DFT results

SrHfN$_{2}$ (space group P6$_{3}$/mmc)
functional: r²SCAN+rVV10
maximum eigenvalue of the hole effective-mass tensor: 2.40 m_e
energy separation between the highest and second-highest valence bands at the VBM k-point: 0.08 eV
smallest vertical gap to the next band up among states near the conduction band edge: 1.57 eV
minimum splitting between the top two valence bands near the VBM: 0.00 eV
limited electron density-of-states effective mass: 0.78 m_e

BaTl3InPo3 (space group Fmm2)
functional: r²SCAN+rVV10
volumetric mass density: 8.56 g/cm3
formation energy ΔE$_{cp}$ relative to the most competing phases: 38 meV/atom
cohesive energy E$_{c}$: 3.02 eV per atom

PdIn$_{4}$ (space group Im$\bar{3}$m)
functional: r²SCAN, from the optical spectrum
ħω_p (Drude): 7.95 eV

Ti2RuRh (space group Fm-3m)
functional: DFT (r2SCAN)
volumetric mass density: 8.56 g/cm3
cohesive energy E$_{c}$: 6.07 eV per atom
DOS at E$_{F}$: 0.834 per eV per atom

In$_{3}$NP$_{2}$ (space group Imm2)
functional: DFT-PBEsol
lowest optical phonon frequency at Γ (imaginary shown as negative): 62.55 cm-1

AgI (space group P$\bar{6}$m2)
functional: hybrid DFT (HSE06)
calculated min. direct gap: 2.04 eV
measured: AgI (wurtzite, P63mc): band gap = 2.8 eV (300 K)

PtTe (space group R-3m)
functional: r²SCAN+rVV10, from the Fermi surface
average plasma frequency ω$_{p}$: 6.12 eV

ZrTaRe$_{2}$ (space group Fm$\bar{3}$m)
functional: DFT (r2SCAN)
volumetric mass density: 15.83 g/cm3
cohesive energy E$_{c}$: 7.56 eV per atom
DOS at E$_{F}$: 0.56 per eV per atom

Ti$_{2}$CuAl (space group P3m1)
functional: PET-MAD-S 1.6 (machine-learned potential)
lowest optical phonon frequency at Γ (imaginary shown as negative): 91.09 cm-1

SrLaAu4 (space group Imm2)
functional: PBEsol with the coupling to phonons
electronic specific heat coefficient γ: 12.81 mJ/(mol K²)

PbGa$_{2}$S$_{4}$ (space group Cccm)
functional: DFT (r2SCAN)
E$_{f}$: -0.80 eV per atom

U2B2C (space group I4/mmm)
functional: DFT (r2SCAN)
E$_{f}$: 0.00 eV per atom